[r²SCAN+rVV10] CsGa3Te8Cl12 (Pm): magnetic moment = 0.00 μ_B/atom
[HSE06] B₂CS (I-42d), C antisite on the S site (remark: further charges may be stable): ε(0/−1) − E_v = 0.46 eV, E_c − ε(0/−1) = 1.76 eV, ε(−1/−2) − E_v = 0.59 eV, E_c − ε(−1/−2) = 1.63 eV